First-principles data

Within r2SCAN+rVV10, TlF4 (C2/m) is found to have an in-plane electron mass of 0.67 m_0, a density of states effective mass for electrons of 0.74 m_0, a conduction-band effective DOS at 300 K of 1.6e+19 cm⁻³, an energy separation to the next conduction band of 1.49 eV, a mh* of 9.1 m_0 and an in-plane hole mass of 11 m_0.